DFT results

According to r2SCAN, W2ReSi(001) in P4/nmm, tetragonal (slab: large) has a r2SCAN E_ad(H2O) of -0.57 eV.